Simulation summary

r²SCAN+U run on tetragonal MgMnVF₆ (space group No. 102) finished: conventional cell volume = 218.9 Å³, number of atoms in the cell = 18
DFT (r2SCAN) run on Eu3Bi2 (space group R-3c) finished: cell volume V (hexagonal axes) = 1299 Å³, number of atoms in the cell = 30
DFT (PBEsol) run on Cr2N (space group P63/mmc) finished: unit cell volume = 54.32 Å³, number of atoms in the cell = 6, volume per atom = 9.053 Å³
DFT (PBEsol) run on hexagonal Lu₃ScB₈ (space group No. 191) finished: cell volume (Z = 1) = 127.3 Å³
hybrid DFT (HSE06) run on hexagonal La2O3 (space group P-3m1) finished: unit cell volume (5 atoms) = 81.65 Å³
rev-vdW-DF2 run on gamma-TiH (space group P42/mmc) finished: unit cell volume = 39.54 Å³, number of formula units Z = 2
r²SCAN+D3(BJ) run on tetragonal Ti₄CuZn (space group No. 123) finished: unit cell volume = 91.79 Å³, number of atoms in the cell = 6, volume per atom = 15.30 Å³
r²SCAN+rVV10 run on orthorhombic Y₂FeS₄ (space group No. 62) finished: unit cell volume = 578.5 Å³, number of formula units Z = 4
DFT (r2SCAN) run on cubic SrAu₅ (space group No. 216) finished: cell volume V (24 atoms) = 492.4 Å³
DFT (r2SCAN) run on rhombohedral NaAsTe₂ (space group No. 160) finished: unit cell volume (hexagonal axes, 12 atoms) = 348.4 Å³, volume per atom = 29.03 Å³
DFT (r2SCAN) run on rhombohedral KPtBi₂ (space group No. 160) finished: cell volume (hexagonal axes, Z = 3) = 377.2 Å³
HSEsol run on BaZrIrAl (space group F-43m) finished: cell volume V (Z = 4) = 319.2 Å³, volume per atom = 19.95 Å³
r²SCAN+SOC run on orthorhombic RhRu₅ (space group No. 65) finished: volume of the unit cell (Z = 2) = 162.9 Å³
r²SCAN+rVV10 run on tetragonal Mg₃Zn₂Te₅ (space group No. 119) finished: conventional cell volume = 625.0 Å³, number of atoms in the cell = 20
PET-MAD-S 1.6+D3(BJ) (machine-learned potential) run on berndtite (tin(IV) sulfide) (space group No. 164) finished: cell volume V = 68.67 Å³, number of formula units Z = 1
DFT (PBEsol) run on CaBeO4 (space group P21/c) finished: conventional cell volume (Z = 2) = 111.3 Å³